PbSb2Te4 in R-3m by HSE06 with spin-orbit coupling -> Eg (HSE06+SOC) 0.17 eV, signed inversion gap at the HSE06 level (positive if normal, negative if inverted) -0.19 eV, topological bandgap Eg,topo (HSE06) 0.17 eV